Simulation summary

compound & symmetry & system & theory & remark & result \\
\hline
orthorhombic Mn3MgSeTe3 & Amm2, orthorhombic & - & MACE-MPA-0 (machine-learned potential) & not the ground state & E_f -0.39 eV atom⁻¹ \\
orthorhombic Gd3SbO7 & Cmcm, orthorhombic & - & r²SCAN & - & bulk/shear modulus ratio 1.84; longitudinal sound velocity 6.04 km/s; transverse speed of sound 3.39 km/s; average speed of sound 3.77 km/s; characteristic Debye temperature Θ 469 K; minimum lattice thermal conductivity 1.2 W/mK \\
SnZnSe2 & P63mc & - & rVV10 & - & elastic stiffness coefficient c33 57.50 GPa; elastic stiffness coefficient c44 8.91 GPa; Poisson's ratio (Hill) 0.332 \\
Fe5Co3 & Im-3m & - & r²SCAN & - & highest phonon frequency ω_max 325 cm⁻¹; average phonon frequency 237 cm⁻¹; Debye temperature from the mean phonon frequency 454 K; largest phonon DOS gap 0 cm⁻¹; E_ZPE 44.0 meV atom⁻¹; constant-volume specific heat (Cv, 298 K) 0.391 J/(g K) \\
monoclinic La3Au2As4 (lanthanum gold arsenide) & C2/m, monoclinic & - & r2SCAN+rVV10 & - & bulk modulus B 69 GPa \\
Cd2AuAlS4 & I-42m & (101) surface & r²SCAN & may be polar & specific surface energy 0.50 J/m2 \\
cubic Ca3AsCl3 & Pm-3m, cubic & arsenic vacancy defect, under the most favorable growth conditions for the defect & r2SCAN+rVV10 with HSE06 band edges & further charges may be stable & formation energy in the +3 charge state with the Fermi level at the valence band maximum -0.88 eV; formation energy in the +2 charge state with the Fermi level at the valence band maximum -1.77 eV; formation energy in the +1 charge state with the Fermi level at the valence band maximum -1.29 eV \\
hexagonal ordered Sr0.5Ca0.5Pt3Ga2 & P6/mmm, hexagonal & - & WC & doubtful: it includes the strain energy of another functional's geometry & E_f -0.86 eV atom⁻¹ \\
tetragonal Ru4IrCoSi2 (ruthenium iridium cobalt silicide) & P-4m2, tetragonal & in the unit cell of Fe4IrCoSi2 & HSE06 & - & net magnetic moment μ 0.94 μ_B/atom \\
TlIF6 & R-3m & - & MS2 & - & energy at which optical absorption first reaches 10 per micrometre 3.797 eV; reflectivity R(λ = 589 nm) 9.256 %; real refractive index (589 nm) 1.875; extinction coefficient κ (λ = 589 nm) 0.000; real refractive index (193 nm) 2.438; extinction coefficient κ (λ = 193 nm) 0.403 \\
monoclinic Ba2InBiO (barium indium bismuth oxide) & P2_1/m, monoclinic & - & r2SCAN+rVV10 & - & ∂Eg/∂p -60.8 meV/GPa; calculated volume deformation potential of the band gap aV 2.02 eV; calculated derivative of the smallest direct gap with respect to ln V 1.88 eV; inverse volume compressibility 33.2 GPa \\
BaMg2Ga2N4 & Cm & - & r²SCAN & signs depend on the cell's orientation & purely electronic Pockels coefficient r31 -0.94 pm/V; purely electronic Pockels coefficient r62 0.98 pm/V; purely electronic Pockels coefficient r33 0.74 pm/V; purely electronic Pockels coefficient r53 -0.91 pm/V; purely electronic Pockels coefficient r11 -0.70 pm/V; purely electronic Pockels coefficient r21 1.00 pm/V \\
monoclinic BiCdBF10 & P2_1/c, monoclinic & - & HSE06 & - & calculated direct band gap 4.68 eV; bandgap calculated with spin–orbit coupling (SOC) 4.71 eV; calculated min. direct gap (incl. SOC) 4.71 eV \\
trigonal Al2In4AsSb5 & P3m1, trigonal & - & HSE06 & - & calculated minimum direct band gap 0.296 eV; harmonic average of the effective mass of holes over crystal directions 0.104 mₑ \\
Zr2InAl & P4/mmm & (110) surface, 6.5 Å film & HISS & - & work function 3.89 eV \\
orthorhombic MgIr3 intermetallic & Cmmm, orthorhombic & - & r²SCAN & - & width of the hyperbolic region 0.00 eV; average imaginary part of the interband relative permittivity (800–2500 nm) 59 \\